1. CsIO6Pt in P312: r2SCAN+D3(BJ)-ATM unit cell volume 158.7 Å³, number of formula units Z 1, volume per atom 17.63 Å³
2. delta-niobium(III) nitride: PET-MAD-S 1.6 (machine-learned potential) unit cell volume (8 atoms) 86.34 Å³